NSOF$_{7}$ (space group P1) by rev-vdW-DF2 -> unit cell volume 147.9 Å³, number of formula units Z 1, volume per atom 14.79 Å³
L21 TaNi$_{2}$Al by WC -> unit cell volume 208.7 Å³, number of atoms in the cell 16, volume per atom 13.04 Å³
cerium nickel silicide CeNiSi (space group I4$_{1}$md) by PBEsol -> cell volume (12 atoms) 218.0 Å³
nickel rhodium selenide Ni$_{2}$RhSe$_{2}$ (space group P$\bar{1}$) by r²SCAN -> unit cell volume 149.5 Å³, number of formula units Z 2
titanium bismuth oxide TiBiO$_{3}$ (space group Pm$\bar{3}$m) by PBEsol -> volume of the conventional unit cell (5 atoms) 60.25 Å³, volume per atom 12.05 Å³
B2 PtAl (space group Pm-3m) by SevenNet-l3i5 (machine-learned potential) -> cell volume 29.53 Å³, number of atoms in the cell 2, volume per atom 14.76 Å³
lutetium gallium oxide LuGaO (space group P4/nmm) by r²SCAN -> unit cell volume 106.6 Å³, number of atoms in the cell 6
C$_{2}$H$_{7}$BaO$_{8}$P (space group P2$_{1}$/c) by r2SCAN+rVV10 -> unit-cell volume (Z = 4) 773.7 Å³